[r2SCAN+rVV10] C13H13FN2OS (P-1, no. 2): electron occupation of the 2p subshell per carbon atom = 2.7, DOS-weighted average of E − E_VBM over occupied C 2p states = -5.10 eV, electron occupation of the 1s subshell per hydrogen atom = 0.6, DOS-weighted average of E − E_VBM over occupied H 1s states = -5.67 eV, electron occupation of the 2p subshell per oxygen atom = 4.6, DOS-weighted average of E − E_VBM over occupied O 2p states = -3.19 eV
[r2SCAN meta-GGA] Cd2OTe (I-42d, no. 122): electron occupation of the 5p subshell per tellurium atom = 5.1, DOS-weighted average of E − E_VBM over occupied Te 5p states = -1.74 eV